Simulation summary

Task: estimate the rigid-ion Morse (force field) result for ZnMgO₂ (No. 115).
Answer: unit cell volume 95.08 Å³, number of formula units Z 2 and volume per atom 11.88 Å³

Task: estimate the optPBE-vdW result for Zr₅Se₃S (No. 8).
Answer: unit cell volume 396.1 Å³ and number of atoms in the cell 18

Task: estimate the r²SCAN result for Ta₂CTe₂ (No. 164).
Answer: unit cell volume (Z = 1) 102.3 Å³ and volume per atom 20.47 Å³

Q: What does PET-MAD-S 1.6 (machine-learned potential) give for In₃Sb₂ (No. 164)?
A: The unit cell volume is 152.3 Å³ and the number of formula units Z is 1.

Task: estimate the r²SCAN result for MoSe₂O₇ (No. 1).
Answer: unit cell volume (Z = 1) 148.2 Å³

Q: What does r²SCAN give for Pd₄S (No. 114)?
A: The unit cell volume (10 atoms) is 149.0 Å³.

Task: estimate the r²SCAN result for Os₃Cr (No. 59).
Answer: unit cell volume (8 atoms) 107.5 Å³

Q: What does LDA give for Hf₂VSe₆ (No. 164)?
A: The unit cell volume is 193.0 Å³ and the number of atoms in the cell is 9.

Task: estimate the GFN1-xTB (tight binding) result for rutile (TiO₂).
Answer: unit cell volume (Z = 2) 55.57 Å³ and volume per atom 9.261 Å³

Task: estimate the GGA-PBEsol result for Al₄InFe₅ (No. 123).
Answer: unit cell volume 124.3 Å³ and number of formula units Z 1

Q: What does r²SCAN give for Ga₂Nb (No. 141)?
A: The unit cell volume is 386.2 Å³ and the number of formula units Z is 8.

Task: estimate the HSE result for CaNaP (No. 216).
Answer: unit cell volume 309.8 Å³ and number of atoms in the cell 12

Q: What does PET-OMat-S (machine-learned potential) give for NiRb₂F₆ (No. 225)?
A: The unit cell volume (36 atoms) is 634.7 Å³.

Task: estimate the LDA result for TlCsCl₃ (No. 221).
Answer: unit cell volume 156.2 Å³ and number of formula units Z 1

Task: estimate the r²SCAN result for Pb₂In₂KCs (No. 99).
Answer: unit cell volume (6 atoms) 230.8 Å³

Task: estimate the GGA-PBE result for Cs4SiSe4 (I-42m).
Answer: unit cell volume (Z = 2) 1031 Å³ and volume per atom 57.27 Å³

Q: What does r²SCAN give for TcRb₃O₃ (No. 63)?
A: The unit cell volume (Z = 4) is 647.1 Å³ and the volume per atom is 23.11 Å³.

Q: What does r²SCAN give for rock-salt RbI (Fm-3m)?
A: The unit cell volume is 405.9 Å³ and the number of atoms in the cell is 8.

Task: estimate the GGA-PBEsol result for SnZnPt₂Ca (No. 129).
Answer: unit cell volume 197.4 Å³ and number of formula units Z 2

Q: What does GGA-PBE give for NiIrGe₂ (No. 31)?
A: The unit cell volume is 120.2 Å³ and the number of formula units Z is 2.

Task: estimate the r²SCAN result for clinopyroxene FeCaGe₂O₆.
Answer: unit cell volume 479.7 Å³, number of formula units Z 4 and volume per atom 11.99 Å³

Q: What does r2SCAN+rVV10 give for Bi₃AuPd (No. 6)?
A: The unit cell volume is 252.8 Å³ and the number of formula units Z is 2.

Task: estimate the GGA-PBEsol result for CuNi₂Fe (No. 123).
Answer: unit cell volume 43.06 Å³ and number of atoms in the cell 4

Q: What does r²SCAN give for IrRh₅V₂ (No. 38)?
A: The unit cell volume (16 atoms) is 215.5 Å³ and the volume per atom is 13.47 Å³.

Task: estimate the rev-vdW-DF2 result for GaRu₆Ge (No. 187).
Answer: unit cell volume (8 atoms) 112.5 Å³

Task: estimate the r²SCAN result for GaCuMn (No. 74).
Answer: unit cell volume (12 atoms) 166.1 Å³

Task: estimate the GGA-PBE result for NbTaLi₂O₆ (No. 148).
Answer: unit cell volume (hexagonal axes) 325.7 Å³ and number of formula units Z 3

Task: estimate the HSE result for GaPdLaN (No. 129).
Answer: unit cell volume (8 atoms) 140.6 Å³

Task: estimate the LDA result for Ag4Al (R-3m).
Answer: unit cell volume (hexagonal axes) 239.4 Å³ and number of atoms in the cell 15

Task: estimate the rVV10 result for AlB₅Sb₆ (No. 189).
Answer: unit cell volume 307.9 Å³, number of atoms in the cell 12 and volume per atom 25.66 Å³

Task: estimate the HSE result for Ti4WCo3 (P4/mmm).
Answer: unit cell volume (8 atoms) 108.9 Å³

Q: What does GGA-PBE give for SnTi₃O₈ (No. 21)?
A: The unit cell volume (24 atoms) is 296.9 Å³ and the volume per atom is 12.37 Å³.